DFT results

Within HSE06 trap levels in multiphonon rate equations with Poisson's equation, N on a 3-fold site neighboring Nb in a 2 nm HfO2 film over a 1.17 nm SiO2 interfacial layer with a +0.2 V dipole layer is found to have a log10 of the threshold drift in mV of -0.888.